We ran r²SCAN on Al4O11Y4 (P1, no. 1) and found that its conduction-band effective mass is 2.20 m0. We ran mBJ on N2Si (Pa-3, no. 205) ((001) biaxial strain, ε = +1.2%) and found that its conduction-band effective mass is 0.61 m0. When CrRb2S4Ti (Fddd, no. 70) is calculated with r2SCAN+rVV10, the conduction-band effective mass is 1.50 m0. We ran r²SCAN on ClHMg (P63/mmc, no. 194) ((11-20) biaxial strain, ε = +0.75%) and found that its conduction-band effective mass is 0.43 m0. We ran rev-vdW-DF2 on O2SSeTe2 (Pm, no. 6) ((001) biaxial strain, ε = -2%) (remark: doubtful: it relaxed to a cell whose proportions differ from the given one's by over 8%) and found that its conduction-band effective mass is 0.39 m0. We ran GGA-PBEsol on Ca2F6Mg (I4/mmm, no. 139) and found that its conduction-band effective mass is 0.58 m0. We ran HSE06+D3(BJ) on SnTe2Zn (P3m1, no. 156) (remark: doubtful: the gap is so narrow that the bands may be inverted) and found that its conduction-band effective mass is 0.26 m0. When C2GaKO6 (R-3, no. 148) is calculated with GGA-PBEsol, the conduction-band effective mass is 1.06 m0. We ran r2SCAN+rVV10 on K5AgO2Se (P4/mmm) (-2% uniaxial strain along [001]) and found that its conduction-band effective mass is 1.06 m0. When C4H4N6S4Zn (P212121, no. 19) is calculated with r2SCAN+rVV10, the conduction-band effective mass is 3.20 m0. We ran r²SCAN on CdNpO6Ti (P-31c, no. 163) and found that its conduction-band effective mass is 3.20 m0. We ran r²SCAN on Bi2ClEuO4 (P4/mmm, no. 123) and found that its conduction-band effective mass is 21.00 m0. When CrNaO4Tl (P21/m, no. 11) is calculated with r²SCAN, the conduction-band effective mass is 4.90 m0. We ran r2SCAN+U on AgCl5MnNa2 (Cmc21, no. 36) and found that its conduction-band effective mass is 0.46 m0. When Mo4SSe3Te4 (Cm) is calculated with r2SCAN+rVV10, the conduction-band effective mass is 0.63 m0. When Al4As4InSb (R3m, no. 160) is calculated with GGA-PBEsol, the conduction-band effective mass is 0.08 m0. When Ni2Se3O8 (C2/c) is calculated with r2SCAN+U, the conduction-band effective mass is 2.00 m0. We ran r²SCAN on Be2Cd2SeTe3 (Fmm2) (remark: doubtful) and found that its conduction-band effective mass is 0.17 m0. We ran r²SCAN on HfPd2O6 (P-31m) and found that its conduction-band effective mass is 0.60 m0. When ordered MoTe0.5Se1.5 (P3m1, no. 156) is calculated with HSE06 with spin-orbit coupling where it matters, the conduction-band effective mass is 0.61 m0. We ran TASK on AuCsO8Se2 (P-1, no. 2) (remark: doubtful) and found that its conduction-band effective mass is 5.88 m0. We ran r2SCAN+rVV10 on S4SnY2 (Fd-3m, no. 227) and found that its conduction-band effective mass is 0.61 m0. When K2PdO2 (Immm) is calculated with r²SCAN, the conduction-band effective mass is 3.40 m0. When spinel magnesium orthosilicate is calculated with HSE, the conduction-band effective mass is 0.39 m0. We ran r2SCAN+rVV10 on MgP2Ra2 (Cmc21, no. 36) and found that its conduction-band effective mass is 0.23 m0. When H3I3Se3TiZr2 (Cm, no. 8) is calculated with r2SCAN+D3(BJ), the conduction-band effective mass is 1.06 m0. We ran r²SCAN on Cl5CuMgNa2 (Cmc21, no. 36) and found that its conduction-band effective mass is 0.39 m0. When Cu2O12S3 (R-3, no. 148) is calculated with r²SCAN, the conduction-band effective mass is 7.60 m0. When Pb2NiPdO6 (R3) is calculated with r2SCAN+U, the conduction-band effective mass is 2.40 m0. When AuO2Y (R-3m, no. 166) is calculated with r2SCAN+D3(BJ)-ATM, the conduction-band effective mass is 0.41 m0. When Br6InSnY (P312, no. 149) is calculated with r²SCAN, the conduction-band effective mass is 1.15 m0. We ran r²SCAN on F2O3SeZn2 (Pnma, no. 62) and found that its conduction-band effective mass is 2.90 m0.